Calculated properties

Compound  Space group  Method  Result
orthorhombic Li4Mn2TiSnO8  P2221, no. 17  r2SCAN+U  unit cell volume 320.6 Å³; number of formula units Z 2
orthorhombic intermetallic NbMo2Al9  Fmmm, no. 69  GGA-PBEsol  unit cell volume 725.5 Å³; number of atoms in the cell 48; volume per atom 15.11 Å³
KHgPuS3  Cmcm  r2SCAN+rVV10  unit cell volume (24 atoms) 628.3 Å³; volume per atom 26.18 Å³
orthorhombic intermetallic Ta2NbWRu2  Cmmm, no. 65  r²SCAN  unit cell volume (Z = 2) 192.9 Å³
orthorhombic intermetallic BaPt2CuAu2  Cccm, no. 66  r²SCAN  unit cell volume (24 atoms) 478.5 Å³
rhombohedral strontium arsenide (SrAs)  R-3m, no. 166  r2SCAN+rVV10  unit cell volume (hexagonal axes, 114 atoms) 3487 Å³; volume per atom 30.59 Å³
hexagonal barium osmium oxide (BaOsO3)  P63/mmc, no. 194  GGA-PBEsol  unit cell volume 268.0 Å³; number of atoms in the cell 20
hexagonal nickel molybdenum nitride (NiMoN2)  P63/mmc, no. 194  r²SCAN  unit cell volume 87.44 Å³; number of atoms in the cell 8